{"formula": "Al2Te2S3", "sg": "No. 12", "xc": "MACE-MPA-0+D3(BJ) (machine-learned potential)", "bulk modulus [GPa]": 13}
{"formula": "Ti4CuO2", "sg": "No. 166", "xc": "r²SCAN", "bulk modulus [GPa]": 181}
{"formula": "WFe2Pt", "sg": "No. 119", "xc": "r²SCAN", "bulk modulus [GPa]": 236}
{"formula": "InNb6S8", "sg": "P-3", "xc": "r²SCAN", "bulk modulus [GPa]": 99}